Fm-3m K2SnCl6(110) on Fd-3m Si(110), fit 2 / r2SCAN+rVV10 / work of separation 1.05 J/m² / shortest distance across 2.14 Å / interface dipole -0.577 eV
Sc₆Ni₂Ge (#71) / r²SCAN / states at the Fermi level per eV per atom of its element (Sc 3d) 0.67 / states at the Fermi level per eV per atom of its element (Ni 3d) 0.23 / states at the Fermi level per eV per atom of its element (Ge 4s) 0.018 / states at the Fermi level per eV per atom of its element (Ge 4p) 0.11
V2Ru3In (P4/mmm) / r²SCAN (remark: the magnetic order is undecided) / largest atomic moment 0.42 μB / magnetisation 0.10 T / size of the spin polarisation at Fermi level 51 % / lead of parallel spins over the best other order 1 meV per magnetic atom
Mn₂NiZn₉ (#2) / r²SCAN / quadrupole coupling size (Ni) 5.80 MHz / highest NQR line (Ni) 3.00 MHz